Computed values

Compound & Space group & Case & Functional & Result \\
\hline
Hf4C3As & P63/mmc, #194 & - & DFT (r2SCAN) & real part of the dielectric function at 633 nm 0.96; imaginary part of the dielectric constant at a wavelength of 633 nm 11 \\
Rb2LiCmCl6 & Fm-3m & - & r2SCAN+rVV10 & energy above the hull (EAH) 33 meV per atom; cohesive energy (E_coh) 3.94 eV atom⁻¹; calculated density 3.80 g cm⁻³; total magnetic moment 7 μB per formula unit; formation energy per atom including spin-orbit coupling -2.405 eV atom⁻¹ \\
BiScO4 & P-1, #2 & - & r2SCAN+rVV10 & formation energy -2.20 eV atom⁻¹ \\
GaAlS2Se & Cm, #8 & (100) plane strained biaxially by +1%, remaining dimensions unchanged & HSE12 & lowest ω_opt(Γ) (< 0 if imaginary) 90.90 cm⁻¹ \\